Computed values

We ran DFT-PBE on Ba2LaBiO6 (C2/m) and found that its cell volume V (Z = 2) is 348.6 Å³ and its volume per atom is 17.43 Å³.
We ran DFT-PBE on Pb4S3Se (R-3m) and found that its cell volume V (hexagonal axes) is 667.4 Å³ and its number of formula units Z is 3.
We ran DFT-PBEsol on WAlO4 (C2/m) and found that its cell volume V is 238.7 Å³ and its number of formula units Z is 4.
We ran DFT-r2SCAN on TiN (Pm-3m) and found that its cell volume V (6 atoms) is 69.84 Å³.
When MgGe3Te4 (Cm) is calculated with r2SCAN+rVV10, the cell volume V (16 atoms) is 428.2 Å³.
We ran CHGNet 0.3.0 (machine-learned potential) on KTaO3 (Pm-3m) and found that its cell volume V (5 atoms) is 65.38 Å³ and its volume per atom is 13.08 Å³.
We ran mBEEF on AgPtSb (F-43m) and found that its cell volume V is 244.9 Å³, its number of formula units Z is 4 and its volume per atom is 20.41 Å³.
When CrMn2Ir (Fm-3m) is calculated with PET-OMat-S (machine-learned potential), the cell volume V is 214.4 Å³, the number of formula units Z is 4 and the volume per atom is 13.40 Å³.
When Cs2BiF6 (Fm-3m) is calculated with PET-MAD-S 1.6 (machine-learned potential), the cell volume V is 811.7 Å³, the number of atoms in the cell is 36 and the volume per atom is 22.55 Å³.
We ran DFT-PBEsol on BGa2As2Sb (P3m1) and found that its cell volume V (Z = 1) is 126.2 Å³.
We ran DFT-r2SCAN on BaAg3Sb2 (C2/m) and found that its cell volume V (Z = 4) is 626.9 Å³.
When TlGaSe2 (I4/mcm) is calculated with r2SCAN+rVV10, the cell volume V (Z = 4) is 414.6 Å³.
When NdLiOS (P4/nmm) is calculated with CHGNet 0.3.0 (machine-learned potential), the cell volume V (Z = 2) is 135.3 Å³.
When Ni2AuAl (P4/mmm) is calculated with HISS, the cell volume V is 50.39 Å³ and the number of formula units Z is 1.
We ran DFT-r2SCAN on Mg3IrCu2In3 (P-62m) and found that its cell volume V is 161.3 Å³ and its number of atoms in the cell is 9.
We ran HSE06+D3 on Sn2PtS4Se2 (Cm) and found that its cell volume V (18 atoms) is 413.4 Å³ and its volume per atom is 22.97 Å³.